Computed values

Crystal	Space group	Theory	Result
zircon-type NbBO4	-	r²SCAN+D4	unit-cell volume (Z = 4) 211.9 Å³
CuOs2W3Ta4	R-3m, No. 166	DFT (PBE)	cell volume V (hexagonal axes) 486.3 Å³; number of atoms in the cell 30
Ga3Cu3SiSe8	P-4, No. 81	optPBE-vdW	volume of the conventional unit cell 353.4 Å³; number of formula units Z 1
Rh2Cd2Ge	C2/m, No. 12	PET-OMat-S (machine-learned potential)	unit cell volume 182.8 Å³; number of formula units Z 2
Cr7Ge	Pm-3, No. 200	DFT (PBEsol)	conventional cell volume 91.97 Å³; number of atoms in the cell 8
Ga3LaB4O12	R32, No. 155	DFT (PBE)	cell volume V (hexagonal axes) 615.3 Å³; number of formula units Z 3
BaLiCl3	Ama2, No. 40	BEEF-vdW	unit cell volume (20 atoms) 545.6 Å³
PdBeF6	P-1, No. 2	r²SCAN+rVV10	volume of the conventional unit cell 177.4 Å³; number of formula units Z 2
Cu5Pt	P2/m, No. 10	r²SCAN+rVV10	unit cell volume 72.03 Å³; number of atoms in the cell 6
Be2GeTe4	I-42m, No. 121	r²SCAN+rVV10	volume of the unit cell (14 atoms) 371.6 Å³
In3IrLa	I4mm, No. 107	vdW-DF-C09	volume of the unit cell 240.4 Å³; number of formula units Z 2; volume per atom 24.04 Å³
strontium iodide (SrI2)	R-3m, No. 166	rVV10	conventional cell volume (hexagonal axes) 809.6 Å³; number of atoms in the cell 18